Calculated properties

Calculations on P-4m2 AlGaAs2(001) [zincblende (100)] on I-42d CdSnP2(100), fit 4 with r2SCAN+rVV10 yield a minimum atom–atom separation across the interface of 2.34 angstrom. With r2SCAN+rVV10, we obtain for hexagonal Ru(10-11) deposited on trigonal SiO₂(10-10) a closest atomic contact across the interface of 2.09 angstrom. With r2SCAN+rVV10, we obtain for cubic ScAl₃(100) deposited on tetragonal GeO₂(100) a closest atomic contact across the interface of 1.77 angstrom and an interface dipole potential of -1.79 eV. Calculations on Fd-3m C(110) on P-4m2 InGaAs2(100) [zincblende (110)] with r2SCAN+rVV10 yield a closest atomic contact across the interface of 2.00 angstrom. Calculations on hexagonal NbN(10-12) deposited on cubic CaO(100) with r2SCAN+rVV10 yield a closest atomic contact across the interface of 1.96 angstrom and an interface dipole potential of 2.03 eV. Calculations on tetragonal MoO₂(101) deposited on wurtzite-derived Zn₂PN₃(100), fit 2 with r2SCAN+rVV10 yield a closest atomic contact across the interface of 2.00 angstrom and an interface dipole potential of -0.0998 eV. With r2SCAN+rVV10, we obtain for monoclinic Ni₃Sn₄(100) deposited on trigonal CaZn₂As₂(10-11) a closest atomic contact across the interface of 2.34 angstrom. Calculations on Im-3m W(100) on Fm-3m BaO(100), fit 2 with r2SCAN+rVV10 yield a closest atomic contact across the interface of 1.94 angstrom and an interface dipole potential of 3.59 eV.